Calculated properties

* BeS (No. 136), -0.5% uniaxial strain along [001]: HSE06+BSE n at 589 nm including e–h interaction 2.385